Formula & Symmetry & Theory & Result \\
\hline
Ta2N(10-10)/cubic C(110) stack & - & r2SCAN+rVV10 & closest atomic contact across the interface 2.05 Å \\
Sc6AgC3 & P21/m & r²SCAN & mean atoms-in-molecules (AIM) basin volume for Sc 12.7 Å³; mean atoms-in-molecules (AIM) basin volume for Ag 34.6 Å³; mean atoms-in-molecules (AIM) basin volume for C 19.7 Å³ \\